Computed values

According to r²SCAN, MgIrIn [P4₂/mmc] has an interband imaginary permittivity ε″ at 0.5 eV of 7.9, an interband imaginary permittivity ε″ at 0.75 eV of 3.0, an interband imaginary permittivity ε″ at 1 eV of 4.2, an interband imaginary permittivity ε″ at 1.25 eV of 4.3, an interband imaginary permittivity ε″ at 1.5 eV of 4.4 and an interband imaginary permittivity ε″ at 2 eV of 5.0.

According to r²SCAN, Nb₃RuB₇ [Cmcm] has an interband imaginary permittivity ε″ at 0.5 eV of 80, an interband imaginary permittivity ε″ at 0.75 eV of 67, an interband imaginary permittivity ε″ at 1 eV of 69, an interband imaginary permittivity ε″ at 1.25 eV of 50, an interband imaginary permittivity ε″ at 1.5 eV of 41 and an interband imaginary permittivity ε″ at 2 eV of 27.

At the r²SCAN level, Ir₂HfAl [I4/mmm] shows an interband imaginary permittivity ε″ at 0.5 eV of 0.68, an interband imaginary permittivity ε″ at 0.75 eV of 3.5, an interband imaginary permittivity ε″ at 1 eV of 5.9, an interband imaginary permittivity ε″ at 1.25 eV of 8.1, an interband imaginary permittivity ε″ at 1.5 eV of 9.7 and an interband imaginary permittivity ε″ at 2 eV of 11.

According to r²SCAN, HoMo6Se8 [R-3] has an interband imaginary permittivity ε″ at 0.5 eV of 8.5, an interband imaginary permittivity ε″ at 0.75 eV of 4.0, an interband imaginary permittivity ε″ at 1 eV of 2.3, an interband imaginary permittivity ε″ at 1.25 eV of 2.8, an interband imaginary permittivity ε″ at 1.5 eV of 5.3 and an interband imaginary permittivity ε″ at 2 eV of 12.

At the r²SCAN level, Zr₁₂Zn₃Al [P4/mmm] shows an interband imaginary permittivity ε″ at 0.5 eV of 68, an interband imaginary permittivity ε″ at 0.75 eV of 61, an interband imaginary permittivity ε″ at 1 eV of 53, an interband imaginary permittivity ε″ at 1.25 eV of 45, an interband imaginary permittivity ε″ at 1.5 eV of 35 and an interband imaginary permittivity ε″ at 2 eV of 23.

According to r²SCAN+rVV10, La₆Ge₂SiSe₃ [C2/m] has an interband imaginary permittivity ε″ at 3 eV of 8.1 and an interband imaginary permittivity ε″ at 5 eV of 7.5.

At the r²SCAN level, NiPdAuZn [F4̄3m] shows an interband imaginary permittivity ε″ at 0.5 eV of 86, an interband imaginary permittivity ε″ at 0.75 eV of 39, an interband imaginary permittivity ε″ at 1 eV of 28, an interband imaginary permittivity ε″ at 1.25 eV of 21, an interband imaginary permittivity ε″ at 1.5 eV of 16 and an interband imaginary permittivity ε″ at 2 eV of 16.

At the r²SCAN level, MgZnAl4 [Cmc21] shows an interband imaginary permittivity ε″ at 3 eV of 7.6 and an interband imaginary permittivity ε″ at 5 eV of 1.3.

At the r²SCAN level, LaRhCuSn₂ [P4/nmm] shows an interband imaginary permittivity ε″ at 0.5 eV of 57, an interband imaginary permittivity ε″ at 0.75 eV of 37, an interband imaginary permittivity ε″ at 1 eV of 26, an interband imaginary permittivity ε″ at 1.25 eV of 19, an interband imaginary permittivity ε″ at 1.5 eV of 16 and an interband imaginary permittivity ε″ at 2 eV of 11.

At the r²SCAN level, CaZrP₂ [R3̄m] shows an interband imaginary permittivity ε″ at 0.5 eV of 0.86, an interband imaginary permittivity ε″ at 0.75 eV of 0.40, an interband imaginary permittivity ε″ at 1 eV of 8.2, an interband imaginary permittivity ε″ at 1.25 eV of 21, an interband imaginary permittivity ε″ at 1.5 eV of 20 and an interband imaginary permittivity ε″ at 2 eV of 15.

At the r²SCAN level, La₃Cu₂Ag [P4/mmm] shows an interband imaginary permittivity ε″ at 0.5 eV of 44, an interband imaginary permittivity ε″ at 0.75 eV of 27, an interband imaginary permittivity ε″ at 1 eV of 20, an interband imaginary permittivity ε″ at 1.25 eV of 17, an interband imaginary permittivity ε″ at 1.5 eV of 16 and an interband imaginary permittivity ε″ at 2 eV of 12.

At the r²SCAN level, TaFeB₄ [P6/mmm] shows an interband imaginary permittivity ε″ at 0.5 eV of 37, an interband imaginary permittivity ε″ at 0.75 eV of 43, an interband imaginary permittivity ε″ at 1 eV of 33, an interband imaginary permittivity ε″ at 1.25 eV of 33, an interband imaginary permittivity ε″ at 1.5 eV of 26 and an interband imaginary permittivity ε″ at 2 eV of 22.

At the r²SCAN level, Ca₂AgGaN [P2₁/m] shows an interband imaginary permittivity ε″ at 0.5 eV of 37, an interband imaginary permittivity ε″ at 0.75 eV of 22, an interband imaginary permittivity ε″ at 1 eV of 21, an interband imaginary permittivity ε″ at 1.25 eV of 18, an interband imaginary permittivity ε″ at 1.5 eV of 15 and an interband imaginary permittivity ε″ at 2 eV of 9.3.

At the r²SCAN level, Ru₃PdAl₄ [Pmmm] shows an interband imaginary permittivity ε″ at 3 eV of 13 and an interband imaginary permittivity ε″ at 5 eV of 5.8.

At the r²SCAN level, Ca₂Mg₃Pt₂ [C2/m] shows an interband imaginary permittivity ε″ at 3 eV of 6.1 and an interband imaginary permittivity ε″ at 5 eV of 4.1.

At the r²SCAN level, Sm₂Pt₆P₃ [I4₁/amd] shows an interband imaginary permittivity ε″ at 0.5 eV of 59, an interband imaginary permittivity ε″ at 0.75 eV of 33, an interband imaginary permittivity ε″ at 1 eV of 23, an interband imaginary permittivity ε″ at 1.25 eV of 18, an interband imaginary permittivity ε″ at 1.5 eV of 17 and an interband imaginary permittivity ε″ at 2 eV of 17.

At the r²SCAN level, NiZr₂Se₄ [Cm] shows an interband imaginary permittivity ε″ at 0.5 eV of 3.7, an interband imaginary permittivity ε″ at 0.75 eV of 6.2, an interband imaginary permittivity ε″ at 1 eV of 16, an interband imaginary permittivity ε″ at 1.25 eV of 18, an interband imaginary permittivity ε″ at 1.5 eV of 15 and an interband imaginary permittivity ε″ at 2 eV of 9.8.

According to r²SCAN+rVV10, DyPo [Fm-3m] has an interband imaginary permittivity ε″ at 0.5 eV of 11, an interband imaginary permittivity ε″ at 0.75 eV of 5.6, an interband imaginary permittivity ε″ at 1 eV of 4.5, an interband imaginary permittivity ε″ at 1.25 eV of 3.9, an interband imaginary permittivity ε″ at 1.5 eV of 4.1 and an interband imaginary permittivity ε″ at 2 eV of 3.5.

According to r²SCAN, RhGa₂Al [Cmcm] has an interband imaginary permittivity ε″ at 3 eV of 20 and an interband imaginary permittivity ε″ at 5 eV of 12.

At the r²SCAN level, Co2MoAl [P4/mmm] shows an interband imaginary permittivity ε″ at 0.5 eV of 28, an interband imaginary permittivity ε″ at 0.75 eV of 32, an interband imaginary permittivity ε″ at 1 eV of 38, an interband imaginary permittivity ε″ at 1.25 eV of 38, an interband imaginary permittivity ε″ at 1.5 eV of 30 and an interband imaginary permittivity ε″ at 2 eV of 25.

According to r²SCAN+rVV10, La₄Bi₂PTe [P2/m] has an interband imaginary permittivity ε″ at 0.5 eV of 2.5, an interband imaginary permittivity ε″ at 0.75 eV of 0.91, an interband imaginary permittivity ε″ at 1 eV of 1.6, an interband imaginary permittivity ε″ at 1.25 eV of 4.3, an interband imaginary permittivity ε″ at 1.5 eV of 7.0 and an interband imaginary permittivity ε″ at 2 eV of 7.1.

At the r²SCAN level, Co2Ni [I41/amd] shows an interband imaginary permittivity ε″ at 0.5 eV of 83, an interband imaginary permittivity ε″ at 0.75 eV of 51, an interband imaginary permittivity ε″ at 1 eV of 34, an interband imaginary permittivity ε″ at 1.25 eV of 27, an interband imaginary permittivity ε″ at 1.5 eV of 24 and an interband imaginary permittivity ε″ at 2 eV of 19.

At the r²SCAN level, PdCuGa5 [C2/c] shows an interband imaginary permittivity ε″ at 3 eV of 15 and an interband imaginary permittivity ε″ at 5 eV of 6.0.

According to r²SCAN, Y₃Co₂Pd [P4/mmm] has an interband imaginary permittivity ε″ at 3 eV of 12 and an interband imaginary permittivity ε″ at 5 eV of 9.3.

According to r²SCAN, SrPt₂Al₅ [Immm] has an interband imaginary permittivity ε″ at 3 eV of 13 and an interband imaginary permittivity ε″ at 5 eV of 6.7.

At the r²SCAN level, Ti₄AgIn [Cmmm] shows an interband imaginary permittivity ε″ at 0.5 eV of 47, an interband imaginary permittivity ε″ at 0.75 eV of 46, an interband imaginary permittivity ε″ at 1 eV of 38, an interband imaginary permittivity ε″ at 1.25 eV of 37, an interband imaginary permittivity ε″ at 1.5 eV of 38 and an interband imaginary permittivity ε″ at 2 eV of 24.

According to r²SCAN+rVV10, Ta9NbSeS3 [P4mm] has an interband imaginary permittivity ε″ at 3 eV of 13 and an interband imaginary permittivity ε″ at 5 eV of 13.

At the r²SCAN level, HfMn2Si2 [I4/mmm] shows an interband imaginary permittivity ε″ at 3 eV of 12 and an interband imaginary permittivity ε″ at 5 eV of 10.

At the r²SCAN level, TaCoP₂ [Pnma] shows an interband imaginary permittivity ε″ at 0.5 eV of 54, an interband imaginary permittivity ε″ at 0.75 eV of 34, an interband imaginary permittivity ε″ at 1 eV of 27, an interband imaginary permittivity ε″ at 1.25 eV of 19, an interband imaginary permittivity ε″ at 1.5 eV of 16 and an interband imaginary permittivity ε″ at 2 eV of 16.

At the r²SCAN level, Zr₂RhAl₃ [R3̄m] shows an interband imaginary permittivity ε″ at 3 eV of 9.6 and an interband imaginary permittivity ε″ at 5 eV of 9.4.

At the r²SCAN level, RhAu₂Zn₂ [Cmmm] shows an interband imaginary permittivity ε″ at 0.5 eV of 41, an interband imaginary permittivity ε″ at 0.75 eV of 38, an interband imaginary permittivity ε″ at 1 eV of 40, an interband imaginary permittivity ε″ at 1.25 eV of 30, an interband imaginary permittivity ε″ at 1.5 eV of 27 and an interband imaginary permittivity ε″ at 2 eV of 14.

At the r²SCAN level, VRh4Zn2Ga [P4/mmm] shows an interband imaginary permittivity ε″ at 3 eV of 23 and an interband imaginary permittivity ε″ at 5 eV of 7.5.